{"formula": "Ba1 La1 Pd2 Sb2", "sg": "#164", "case": "face: (0 0 1)", "xc": "r2SCAN meta-GGA", "E_surf of the energetically most favourable (001) termination [J/m2]": 0.77, "work function of the most stable (001) termination [eV]": 2.79}